The F_O defect in WO₃ (P4̄2₁m) (site 4e at 0.24 0.74 0.51, in the growth that favours it most) was studied in r²SCAN with HSE06 band edges (remark: further charges may be stable; The perfect crystal gains by a distortion that a defect or a carrier set off in another calculation, so it is probably unstable at 0 K, and these numbers are for the undistorted form; Its formation energy is below zero at every Fermi level, so either the crystal takes up this defect in bulk, or a competing phase that would limit it isn't listed), where its defect formation energy at the valence band maximum (q = +1) equals -2.53 eV.
Within r²SCAN with HSE06 band edges, the N_O defect in TbPO₄ (I4₁/amd) (in the growth that favours it most) is found to have a defect formation energy at the valence band maximum (q = 0) of 2.21 eV and a defect formation energy at the valence band maximum (q = -1) of 5.08 eV.